Computed values

* Na2Ni3Se4 (Fmmm): MACE-MPA-0 (machine-learned potential) unit cell volume (Z = 4) 732.6 Å³